crystal	symmetry	functional	resistivity at 300 K [μΩ cm]	experimental value
AuSn intermetallic	#62	DFT (r2SCAN)	15.0	AuSn (P63/mmc): resistivity = 11.1 μΩ cm (298 K)